DFT results

- LaGeO2Br in I4mm: revTPSS cell volume V (10 atoms) 181.2 Å³, volume per atom 18.12 Å³